First-principles data

amorphous Si₃N₄, Cr dopant on a Si site by HSE06 (remark: this method missed its lab check in oxides; a learned potential made the glass) -> 1σ site-to-site variation in the vertical trap level above EV, charge state change 0 to -1 0.53 eV, 1σ site-to-site variation in the vertical trap level above EV, charge state change -1 to 0 0.51 eV, 1σ site-to-site variation in the vertical trap level above EV, charge state change -2 to -1 0.36 eV